First-principles data

compound; space group; functional; remark; result
KGaHg₂; F4̄3m, cubic; PET-MAD-S 1.6 (machine-learned potential); -; "unit cell volume 417.6 Å³; number of atoms in the cell 16"
Co₂RuGaC; P4/mmm, tetragonal; r²SCAN; -; unit cell volume (Z = 1) 56.00 Å³
RhBi₃; Pnma, orthorhombic; r²SCAN; -; "unit cell volume 443.7 Å³; number of atoms in the cell 16; volume per atom 27.73 Å³"
strontium thiogallate (SrGa₂S₄); Cccm, orthorhombic; r²SCAN+rVV10; -; "unit cell volume 654.1 Å³; number of atoms in the cell 28"
stannite CZTSe; -; PBE; -; unit cell volume (Z = 2) 383.5 Å³
Zn₄HfSn₃O₁₂; P1̄, triclinic; r²SCAN; -; "unit cell volume (20 atoms) 221.4 Å³; volume per atom 11.07 Å³"
Ti2MnPt2CoAl2; C2; PET-OMat-S (machine-learned potential); not the ground state; unit cell volume (Z = 6) 668.9 Å³
Cu₅BrCl₄; I4̄, tetragonal; PBE; -; "unit cell volume 412.0 Å³; number of formula units Z 2"
neon (Ne); Fm3̄m, cubic; rVV10; -; "unit cell volume 72.44 Å³; number of atoms in the cell 4"
CsBr₇; R3̄m, rhombohedral; HSEsol; -; "unit cell volume (hexagonal axes) 1418 Å³; number of formula units Z 3"
Ag2CdSiS3Se; Cm; HSE06; -; "unit cell volume 372.7 Å³; number of formula units Z 2; volume per atom 23.29 Å³"
Ti₄CoSn; P4/mcc, tetragonal; r²SCAN; -; "unit cell volume (12 atoms) 205.4 Å³; volume per atom 17.12 Å³"
Li₂CdI₄; P4̄2m, tetragonal; HSE06; -; "unit cell volume 264.1 Å³; number of atoms in the cell 7"
CsBe₄Sb₃; P4/mmm, tetragonal; mBEEF; -; "unit cell volume 189.5 Å³; number of formula units Z 1"
CrB-type NdPt; -; r²SCAN; -; "unit cell volume 192.8 Å³; number of atoms in the cell 8"
LiNi₂Cu₉; P3̄m1, trigonal; WC; -; "unit cell volume 133.2 Å³; number of atoms in the cell 12; volume per atom 11.10 Å³"